Simulation summary

Ti₅Ir₄Al (P4/mmm) / HSE06 / unit-cell volume: 149.3 Å³ / number of atoms in the cell: 10
AgTe₃ (R3m) / AM05 / unit-cell volume (hexagonal axes, 12 atoms): 329.7 Å³ / volume per atom: 27.48 Å³
LiSrO (P4/nmm) / r2SCAN / unit-cell volume (Z = 2): 109.4 Å³
VRu₃Si₂ (P-3m1) / r2SCAN / unit-cell volume: 75.96 Å³ / number of formula units Z: 1
LiAgS (Cmme) / PBEsol / unit-cell volume: 420.0 Å³ / number of atoms in the cell: 24
Sc₆MgZr₃ (P2₁/m) / r2SCAN / unit-cell volume: 481.4 Å³ / number of formula units Z: 2 / volume per atom: 24.07 Å³
RbCdF₃ (Pm-3m) / PBE / unit-cell volume (5 atoms): 91.29 Å³
Mg₂PtCu (Fm-3m) / PBEsol / unit-cell volume (Z = 4): 243.4 Å³ / volume per atom: 15.21 Å³